First-principles data

Crystal, Symmetry, Functional, Net moment [μB/formula unit]
S2O3Cl4, P1, rev-vdW-DF2, 0.00